DFT results

compound	symmetry	functional	largest atomic moment [μB]	magnetisation [T]	lead of parallel spins over the best other order [meV per magnetic atom]
trigonal CsFe(SO4)2	P-3, #147	r2SCAN+U	4.08	0.00	-5